DFT results

RbY2TlSe4 (P-6m2)
functional: DFT (LDA)
remark: doubtful: it includes the strain energy of another functional's geometry
formation energy: -1.6 eV/atom

CuLiZr4 (Cmmm)
functional: MACE-MPA-0 (machine-learned potential)
formation energy: 0.0 eV/atom

RhScTi (P-62m)
functional: DFT-r2SCAN
formation energy: -0.7 eV/atom

BaCu2Ga (P63/mmc)
functional: DFT-r2SCAN
formation energy: -0.3 eV/atom

Ag2Ga7Sr3 (R-3m)
functional: DFT-r2SCAN
formation energy: -0.4 eV/atom

KInS2 (C2/c)
functional: BLYP
formation energy: -1.0 eV/atom

AsP3S4Sc8 (R-3m)
functional: PET-OMAD-S (machine-learned potential)
formation energy: -1.8 eV/atom

CoIr7 (I4/mmm)
functional: DFT-HSE06
remark: doubtful: it includes the strain energy of another functional's geometry
formation energy: -0.1 eV/atom